Task: estimate the LAK result for W2Nb2S4TeSe3 (Pm) (remark: doubtful: it includes the strain energy of another functional's geometry).
Answer: enthalpy of formation -0.76 eV/atom

Task: estimate the DFT (r2SCAN) result for BaSr2Cu2 (No. 127).
Answer: Ba-5d N(EF) per eV per Ba atom 0.94, Sr-4d N(EF) per eV per Sr atom 0.45 and Cu-3d N(EF) per eV per Cu atom 0.037

Q: What does DFT (r2SCAN) give for Mg3In5 (No. 139)?
A: The unscreened Drude plasma frequency ħω_p is 8.34 eV, the lowest bare plasma energy over all polarisations is 7.84 eV, the lowest plasmon energy ħω_pl is 11.40 eV, the −ε1/ε2 at 633 nm is 1.6, the solar absorptance αs (opaque) is 12 % and the luminous transmittance T_lum for a 10 nm thin film is 14 %.

Q: What does r2SCAN + SOC give for SiTe2 (I-42d) (remark: The undoped crystal's own electrons and holes change the coefficient by 10 μV/K or more up to 10¹⁸ per cm³ at 900 K, and the second set's often at heavier doping and lower temperature too. Those values hang on the gap, and on giving electrons and holes the same relaxation time. r2SCAN usually makes a gap too narrow. HSE06 gives these bands a gap of 1.35 eV)?
A: The intrinsic Seebeck coefficient at 600 K is -97 μV/K and the intrinsic Seebeck coefficient at 900 K is -122 μV/K.